Simulation summary

ZrIrSn (P-62c, hexagonal) by BEEF-vdW → conventional cell volume 352.4 Å³, number of atoms in the cell 18, volume per atom 19.58 Å³
CsI2 (C2/m) by DFT (LDA) → volume of the conventional unit cell 568.5 Å³, number of atoms in the cell 12
Hf2MoGe2 (P4/mbm, tetragonal) by DFT-r2SCAN → unit cell volume (Z = 2) 173.6 Å³
MnP-type palladium monosilicide (Pnma, orthorhombic) by SevenNet-l3i5 (machine-learned potential) → volume of the unit cell 121.1 Å³, number of atoms in the cell 8